DFT results

According to DFT (r2SCAN), Fe5V3Ti4 (Amm2, #38) has an atomic volume of 13.5 Å³ per atom.
At the r²SCAN+rVV10 level, SnAu2BaSeS3 (P1, #1) (at 300 K) shows a median group velocity v_g of the heat carriers in the direction of maximum thermal conductivity of 0.97 km s⁻¹ and a median relaxation time τ of the heat carriers in the direction of maximum thermal conductivity of 10 ps.
At the r²SCAN+U level, Ni5ZrO10B2 (Pmc2_1, #26) shows a rigidity modulus of 70.2 GPa, an E-modulus of 185 GPa, a Poisson's ratio ν of 0.32, a crystal density of 5.27 g cm⁻³, a bulk modulus under hydrostatic loading of 168 GPa and a universal anisotropy index (5G_V/G_R + K_V/K_R − 6) of 0.67.
At the r²SCAN+rVV10 level, CaSr2Ba3S6 (C2/m, #12) shows a C46 of 11.9 GPa.
At the DFT (r2SCAN) level, ZrPt9Sn2 (P4/mmm) shows a Sn 5p orbital occupancy per atom of 2.5 and a barycentre of the filled part of the Sn 5p band referenced to the Fermi energy of -5.43 eV.
At the DFT (PBEsol) level, AlCoVLi (F-43m, #216) (-1.2% biaxial strain in the (001) plane) shows a lowest zone-center optical phonon frequency (negative if imaginary) of 243.4 1/cm.
At the LMBJ level, Cu2ScLuO2SeS (Imm2, #44) shows a calculated band gap of 1.84 eV.
At the hybrid DFT (HSE06) level, BaLiAs (P4/nmm, #129) shows a calculated band gap of 0.83 eV.
According to r²SCAN+rVV10, SrP15 (P-1, #2) has a rigidity modulus of 18.4 GPa, an E-modulus of 46.1 GPa, a Poisson's ratio ν of 0.25, a crystal density of 2.71 g cm⁻³, a bulk modulus under hydrostatic loading of 24.0 GPa and a universal anisotropy index (5G_V/G_R + K_V/K_R − 6) of 6.3.
According to DFT (r2SCAN), Sc2MgC (P63/mmc) has an atomic volume of 19.4 Å³ per atom.
At the DFT (r2SCAN) level, PuCuSrS4 (P2_1/m, #11) shows a calculated band gap of 0.00 eV.
At the DFT (r2SCAN) level, SnLa2SrO6 (R-3, #148) (at 300 K) shows a third- to second-order force ratio F_3/F_2 in percent at classical thermal displacements of 16, a percentage contribution of four-phonon processes to the scattering of heat-carrying phonons of 7 and a wave-like tunneling share of κ_L in percent of 14.